Simulation summary

[DFT-PBEsol] cesium silver gallium fluoride (Cs2AgGaF6) (space group No. 225): volume of the unit cell = 671.4 Å³, number of atoms in the cell = 40
[DFT-r2SCAN] technetium antimonide (TcSb2) (space group No. 58): volume of the unit cell = 134.6 Å³, number of formula units Z = 2